First-principles data

With r2SCAN+U (U by linear response), we obtain for CrClF2 [I41/amd] (element: Cr) a r2SCAN+U band gap (on-site term only, from r2SCAN linear response) of 3.43 eV.